Calculated properties

Compound & Space group & Theory & Result \\
\hline
ordered Ba0.5Ca0.5Ga2 & Imm2 & r²SCAN & number of electrons in occupied 5p states per Ba atom 5.9; occupied Ba 5p band centre relative to EF -13.91 eV; number of electrons in occupied 4s states per Ga atom 1.2; occupied Ga 4s band centre relative to EF -6.51 eV; number of electrons in occupied 4p states per Ga atom 2.5; occupied Ga 4p band centre relative to EF -2.81 eV \\
Sr6N2BiAs & Fm-3m & PET-OMAD-S+D3(BJ) (machine-learned potential) & min. optical phonon freq. at Γ (imag. as negative) -39.63 cm-1 \\
ScPtAuIn intermetallic & F-43m & r²SCAN & Re(ε) at 633 nm -8.2; ε″(633 nm) 6.3 \\
YAl2Ga6 intermetallic & P6/mmm & optB88-vdW & density of states N(E) averaged over approximately EF ± 0.2 eV 0.426 states/eV per atom \\